amorphous Sb20Te43Se37 was studied in r²SCAN+rVV10 (remark: a learned potential made the glass), where its density ρ equals 5.472 g cm⁻³, its Young modulus equals 20.655 GPa, its average atomic coordination equals 2.387, its bond length averaged over all bonds equals 2.714 Å and its formation energy per atom (E_form) equals -0.024 eV per atom.
scandium hafnium oxide (Sc2Hf2O7) [C2/m, monoclinic] was studied in HSE06 hybrid DFT, where its density ρ equals 5.801 g cm⁻³, its mean nearest-neighbour (NN) spacing equals 1.975 Å, its unit cell dimension a equals 6.634 Å, its length of lattice vector b equals 8.993 Å, its c equals 5.457 Å and its conventional unit-cell parameter β equals 100.6 deg.